DFT results

PBEsol gives substitutional Au on the Sn site in ilmenite-type ZnSnO3 (1 in 8) a net magnetic moment of the simulation cell (spin only) of 1 μ_B and a largest on-site spin moment of 0.331 μ_B.
rSCAN gives a neutral Mg vacancy in MgCd2HgS4 [P3m1] (32-atom cell) (remark: doubtful: the moment doesn't fit the electron count, so bands are partly filled on this k-mesh) a net magnetic moment of the simulation cell (spin only) of 1.645 μ_B and a largest on-site spin moment of 0.301 μ_B.
N12 predicts that Si substituting for P (site 3 of 4) in Ga4Al3P7 [I-4m2] (14.3% Si) (remark: doubtful) has a net magnetic moment of the simulation cell (spin only) of 0.201 μ_B and a largest on-site spin moment of 0.049 μ_B.
PBEsol gives neutral Fe on the Rh site in calcium rhodium iron oxide Ca3RhFeO6 [R-3c, #167] (44-atom cell) a net magnetic moment of the simulation cell (spin only) of 21 μ_B and a largest on-site spin moment of 3.760 μ_B.
r²SCAN gives substitutional Pd on the Mg site in MgSiO3 post-perovskite (1 in 12) a net magnetic moment of the simulation cell (spin only) of 2 μ_B and a largest on-site spin moment of 1.282 μ_B.
r2SCAN+D3(BJ) predicts that substitutional Cl on the S site in ordered GaTe0.25Se0.5S0.25 [P3m1, #156] (1 in 4) (remark: doubtful: the moment doesn't fit the electron count, so bands are partly filled on this k-mesh) has a net magnetic moment of the simulation cell (spin only) of 0.679 μ_B and a largest on-site spin moment of 0.056 μ_B.
revM06 gives a neutral Cs interstitial in CsMnO6At [P312] (27-atom cell) a net magnetic moment of the simulation cell (spin only) of 8 μ_B and a largest on-site spin moment of 3.029 μ_B.
LDA gives neutral Mo on the Nb site (site 2 of 2) in zirconium niobium molybdenum sulfide ZrNb2MoS8 [P3m1, #156] (36-atom cell) (remark: doubtful) a net magnetic moment of the simulation cell (spin only) of 0.001 μ_B.
r²SCAN predicts that W substituting for Nb in Cs2AgNbSe4 [Fddd] (1 in 4) has a net magnetic moment of the simulation cell (spin only) of 1 μ_B and a largest on-site spin moment of 0.611 μ_B.
r2SCAN+D4 predicts that N substituting for S (next to 1 Cd and 3 Mg) in Mg2Cd3S3Se2 [Cm] (1 in 9) (remark: doubtful: the moment doesn't fit the electron count, so bands are partly filled on this k-mesh) has a net magnetic moment of the simulation cell (spin only) of 0.501 μ_B and a largest on-site spin moment of 0.129 μ_B.
mBEEF predicts that substitutional Sb on the Te site (next to 4 Hg) in Hg4Zn2Se3Te3 [Pm, #6] (1 in 6) (remark: doubtful: the moment doesn't fit the electron count, so bands are partly filled on this k-mesh) has a net magnetic moment of the simulation cell (spin only) of 0.629 μ_B and a largest on-site spin moment of 0.100 μ_B.